First-principles data

r²SCAN+rVV10 with HSE06 band edges gives the Pt2Si(100)/BaMg2P2(0001) interface (remark: this method failed a lab check: a barrier's change between two metals on one substrate) a Schottky barrier to the conduction band of 0.372 eV and a Schottky barrier to the valence band of 1.38 eV.

r²SCAN+rVV10 with HSE06 band edges predicts that In(101) in contact with baddeleyite-type ZrO2(001) has a Schottky barrier to the conduction band of 0.96 eV.

r²SCAN with HSE06 band edges predicts that Li deposited on ZnTe(001) (remark: this method failed a lab check: a barrier's change between two contacts on one III–V crystal; this method failed a lab check: a barrier's change between two nitrides or other such compounds on Si or Ge) has a Schottky barrier to the conduction band of -0.05 eV and a Schottky barrier to the valence band of 2.01 eV.

r²SCAN+rVV10 with HSE06 band edges gives Fe(110) in contact with β-gallia-type Ga2O3(100) a Schottky barrier to the conduction band of 0.33 eV.

r²SCAN with HSE06 band edges gives RhGe deposited on Si(100) a Schottky barrier to the conduction band of 0.58 eV and a Schottky barrier to the valence band of 0.54 eV.

r²SCAN with HSE06 band edges predicts that VPd2 deposited on AlP(001) (remark: this method failed its lab check) has a Schottky barrier to the conduction band of 0.79 eV and a Schottky barrier to the valence band of 1.47 eV.

r²SCAN+rVV10 with HSE06 band edges gives the MoC(10-10)/Zn2SnO4(010) [spinel (110)] interface (remark: this method failed a lab check: a barrier's change between two metals on one substrate) a Schottky barrier to the conduction band of 0.0728 eV and a Schottky barrier to the valence band of 2.74 eV.

r²SCAN with HSE06 band edges gives TaN deposited on InGaAs2(110) (remark: this method failed a lab check: a barrier's change between two contacts on one III–V crystal; this method failed a lab check: a barrier's change between two nitrides or other such compounds on Si or Ge) a Schottky barrier to the conduction band of 0.09 eV and a Schottky barrier to the valence band of 0.43 eV.